formula; symmetry; functional; result
RuMgSi; No. 189; DFT (r2SCAN); unit cell volume (Z = 3) 130.1 Å³
B4 MgS; -; DFT (r2SCAN); "unit cell volume 90.29 Å³; number of formula units Z 2"
AgIn2F7; R-3m; hybrid DFT (HSE06); "unit cell volume (hexagonal axes) 407.4 Å³; number of atoms in the cell 30"
Zn2SrCs2Se4; No. 12; hybrid DFT (HSE06); unit cell volume (Z = 2) 572.1 Å³